Calculated properties

We ran r2SCAN+rVV10 on BeSe₃Si (space group I4̄2d) and found that its volume of the unit cell is 846.4 Å³ and its number of atoms in the cell is 40. When F₃H₄NS (space group P1̄) is calculated with r2SCAN+D4, the volume of the unit cell (18 atoms) is 170.6 Å³. When TiRuC (space group P-62m) is calculated with PET-MAD-S 1.6 (machine-learned potential), the volume of the unit cell is 99.29 Å³ and the number of formula units Z is 3. When SSe₃Sn₂ (space group P3m1) is calculated with PET-OMat-S+D3(BJ) (machine-learned potential), the volume of the unit cell is 149.0 Å³ and the number of formula units Z is 1. When antimony arsenide (space group R3m) is calculated with DFT-r2SCAN, the volume of the unit cell (hexagonal axes, Z = 3) is 158.9 Å³ and the volume per atom is 26.48 Å³. We ran PET-OMAD-S+D3(BJ) (machine-learned potential) on chalcopyrite AuInTe₂ and found that its volume of the unit cell is 506.8 Å³ and its number of atoms in the cell is 16. When Co₂Si₂Y (space group I4/mmm) is calculated with DFT-r2SCAN, the volume of the unit cell is 144.3 Å³ and the number of formula units Z is 2. We ran HSE12s on C₂TaTiV (space group C2) and found that its volume of the unit cell (10 atoms) is 117.7 Å³. We ran DFT-r2SCAN on FeHSiZr (space group P4/mmm) and found that its volume of the unit cell (16 atoms) is 196.8 Å³. We ran MACE-MPA-0+D3(BJ) (machine-learned potential) on Ca4Bi6O13 (space group Amm2) and found that its volume of the unit cell (Z = 2) is 741.0 Å³ and its volume per atom is 16.11 Å³. We ran DFT-r2SCAN on Cl₈Fe₃ (space group P1) and found that its volume of the unit cell (11 atoms) is 269.3 Å³. When PtRhRu₂ (space group P2/m) is calculated with r2SCAN+rVV10, the volume of the unit cell (4 atoms) is 55.40 Å³ and the volume per atom is 13.85 Å³. We ran MACE-MPA-0 (machine-learned potential) on Au₂Sn₂Sr (space group I4/mmm) and found that its volume of the unit cell is 261.8 Å³ and its number of formula units Z is 2. When Ca₂PdPt₂Sr₂ (space group R3m) is calculated with r2SCAN+SOC, the volume of the unit cell (hexagonal axes) is 546.9 Å³, the number of formula units Z is 3 and the volume per atom is 26.04 Å³. We ran r2SCAN+rVV10 on BaCo₂P₂ (space group I4/mmm) and found that its volume of the unit cell is 176.3 Å³ and its number of atoms in the cell is 10. We ran EAM (force field) on L12 Cu3Al (space group Pm-3m) and found that its volume of the unit cell is 47.93 Å³ and its number of formula units Z is 1. We ran B3LYP on olivine lithium iron phosphate and found that its volume of the unit cell is 297.9 Å³, its number of atoms in the cell is 28 and its volume per atom is 10.64 Å³. When PbGe7 (space group Pmm2) is calculated with PET-OMat-S (machine-learned potential), the volume of the unit cell (Z = 1) is 209.2 Å³. We ran SevenNet-l3i5 (machine-learned potential) on shandite-type Ni₃S₂Tl₂ and found that its volume of the unit cell (hexagonal axes, Z = 3) is 378.7 Å³. We ran DFT-r2SCAN on Ag₅Nb₈O₂₄ (space group P222) and found that its volume of the unit cell is 468.1 Å³ and its number of atoms in the cell is 37. We ran rVV10 on S₃SeZr₂ (space group P3̄m1) and found that its volume of the unit cell is 286.6 Å³ and its number of formula units Z is 2. We ran DFT (LDA) on RhSnV (space group F4̄3m) and found that its volume of the unit cell (Z = 4) is 209.1 Å³ and its volume per atom is 17.43 Å³. When Li₂PbSe₄Th (space group P2/m) is calculated with DFT-r2SCAN, the volume of the unit cell is 204.6 Å³ and the number of formula units Z is 1. We ran PET-OMAD-S+D3(BJ) (machine-learned potential) on CaRe2O8 (space group C2/m) and found that its volume of the unit cell is 334.6 Å³ and its number of atoms in the cell is 22. When Eu₄K₂Na₂Nb₂O₁₃ (space group C2/c) is calculated with DFT-r2SCAN, the volume of the unit cell (Z = 4) is 1366 Å³. We ran MACE-MPA-0 (machine-learned potential) on CdSeTe₂Zn₂ (space group P3m1) and found that its volume of the unit cell is 180.3 Å³ and its number of formula units Z is 1. We ran DFT-r2SCAN on rock-salt BaSe (space group Fm-3m) and found that its volume of the unit cell is 297.1 Å³ and its number of atoms in the cell is 8. When cubic perovskite strontium cobaltite is calculated with DFT-PBE, the volume of the unit cell is 56.25 Å³ and the number of atoms in the cell is 5. When Al₃GaIn₂N₁₂Sc₆ (space group P1̄) is calculated with PET-OMat-S (machine-learned potential), the volume of the unit cell (24 atoms) is 261.7 Å³. When BaNd2NiO5 (space group Immm) is calculated with DFT-PBE, the volume of the unit cell is 270.9 Å³ and the number of atoms in the cell is 18. When Co₂Ni₃RhZn₆ (space group Immm) is calculated with DFT-PBEsol, the volume of the unit cell (Z = 2) is 280.6 Å³ and the volume per atom is 11.69 Å³. We ran PET-MAD-S 1.6 (machine-learned potential) on BaCuSe₃Y (space group Cmcm) and found that its volume of the unit cell is 623.5 Å³ and its number of formula units Z is 4.